First-principles data

Within PBE+D3(BJ), ordered Sn0.75Ge0.25Se2 in P2/m is found to have a configurational energy (P-3m1 ordering taken as zero) of 1.019 meV per atom.